Calculated properties

With DFT-r2SCAN, we obtain for Ni₁₂ZnAs₃ (nickel zinc arsenide) (space group #123) a distance between the nearest nickel and arsenic atoms of 2.44 Å, a Ni–Ni nearest-neighbor distance of 2.48 Å and a distance between the nearest nickel and zinc atoms of 2.50 Å.
Calculations on Na₂Cr₂TaSe₆ (sodium chromium tantalum selenide) (space group #12) with DFT-r2SCAN yield a distance between the nearest chromium and selenium atoms of 2.55 Å, a distance between the nearest tantalum and selenium atoms of 2.59 Å and a distance between the nearest sodium and selenium atoms of 2.97 Å.
Calculations on the Sc-Mg-Al compound Sc₂Mg₃Al₃ (space group #6) with DFT-r2SCAN yield a distance between the nearest magnesium and aluminum atoms of 2.93 Å, a Mg–Mg nearest-neighbor distance of 2.95 Å and a distance between the nearest scandium and aluminum atoms of 2.95 Å.
Calculations on Ba2LuBiO6 (space group R-3) with DFT-r2SCAN yield a distance between the nearest bismuth and oxygen atoms of 2.10 Å, a distance between the nearest lutetium and oxygen atoms of 2.18 Å and a distance between the nearest barium and oxygen atoms of 2.81 Å.
With DFT-r2SCAN, we obtain for TlYTe₂O₈ (space group #15) a distance between the nearest tellurium and oxygen atoms of 1.84 Å, a distance between the nearest yttrium and oxygen atoms of 2.20 Å and a distance between the nearest thallium and oxygen atoms of 2.82 Å.
Calculations on CaRhGeSi₂ (space group #107) with DFT-r2SCAN yield a distance between the nearest rhodium and silicon atoms of 2.35 Å, a distance between the nearest rhodium and germanium atoms of 2.45 Å and a distance between the nearest calcium and germanium atoms of 3.09 Å.
With DFT-r2SCAN, we obtain for Ce2Co15Al2 (space group R-3m) a Co–Co nearest-neighbor distance of 2.36 Å, a distance between the nearest cobalt and aluminum atoms of 2.52 Å and a distance between the nearest cerium and cobalt atoms of 2.85 Å.
Calculations on Tl₄SeS (space group #12) with r2SCAN+rVV10 yield a distance between the nearest thallium and sulfur atoms of 2.91 Å and a distance between the nearest thallium and selenium atoms of 3.01 Å.